r2SCAN+U predicts that LaNiO2 in P4/mmm has a highest magnetic moment on any atom of 1.07 μB, a magnetization of 0.00 T, an abs((N_↑ − N_↓)/(N_↑ + N_↓)) at E_F of 0.0 % and a FM stabilisation energy against the most favourable competing order of -50 meV per magnetic atom.